First-principles data

crystal & space group & theory & result \\
\hline
Sn$_{3}$B$_{3}$O$_{7}$F & Pna2$_{1}$ & r2SCAN meta-GGA & C$_{44}$ 19.3 GPa; C$_{55}$ 12.7 GPa; C$_{66}$ 13.4 GPa \\
C15 ZrNi$_{2}$ & - & r2SCAN meta-GGA & volume-specific absorption cross-section σ$_{abs}$/V of a small sphere in H₂O (400–700 nm) 13 μm²/μm³; volume-specific absorption cross-section σ$_{abs}$/V of a small sphere in H₂O (700–1350 nm) 2.7 μm²/μm³ \\